Calculated properties

| Crystal | Symmetry | Theory | Remark | Result |
|---|---|---|---|---|
| PtAuPb2 | P-3m1, #164 | PBEsol | - | cell volume 93.62 Å³; number of formula units Z 1 |
| PtGa | R-3m, #166 | LDA | - | unit cell volume (hexagonal axes, 12 atoms) 199.7 Å³ |
| V2Pt3 | Cmmm, #65 | r2SCAN+D4 | - | unit cell volume (20 atoms) 288.0 Å³ |
| Al3InSb3As | R3m | PBE | - | volume of the conventional unit cell (hexagonal axes) 716.9 Å³; number of atoms in the cell 24 |
| ScCuOS | R-3m, #166 | r²SCAN | - | unit-cell volume (hexagonal axes, Z = 6) 326.5 Å³; volume per atom 13.60 Å³ |
| Sr2FeTeO6 | Fm-3m, #225 | PET-OMat-S (machine-learned potential) | - | unit-cell volume 526.9 Å³; number of formula units Z 4 |
| Y2Ni2O5 | P-1, #2 | r2SCAN+U | - | unit cell volume 895.7 Å³; number of formula units Z 8 |
| wurtzite ZnTe | P63mc, #186 | PBEsol | - | cell volume (Z = 2) 112.0 Å³ |
| Hf3Sc3Ru4Ni2 | I4/mmm, #139 | r²SCAN | - | unit cell volume (Z = 2) 391.0 Å³; volume per atom 16.29 Å³ |
| GeSi5 | I-4m2 | PET-OMat-S (machine-learned potential) | - | unit cell volume (12 atoms) 250.6 Å³ |
| ordered K0.5Rb0.5AuO2 | Amm2, #38 | MACE-MPA-0+D3(BJ) (machine-learned potential) | doubtful: it relaxed to a cell whose proportions differ from the given one's by over 8% | unit cell volume (16 atoms) 325.5 Å³; volume per atom 20.34 Å³ |
| trigonal Ge2Bi2Te5 | - | rVV10 | - | cell volume 294.3 Å³; number of atoms in the cell 9 |
| Mg6SnO8 | Fm-3m, #225 | r²SCAN | - | conventional cell volume (60 atoms) 622.2 Å³ |
| Nb7S12 | C2/m, #12 | rev-vdW-DF2 | - | unit-cell volume (Z = 2) 706.2 Å³; volume per atom 18.58 Å³ |
| Mg2RhPt | Fm-3m, #225 | PBEsol | - | cell volume V (16 atoms) 237.8 Å³ |
| B2 CoAl | Pm-3m, #221 | PBE | - | unit-cell volume 23.20 Å³; number of atoms in the cell 2; volume per atom 11.60 Å³ |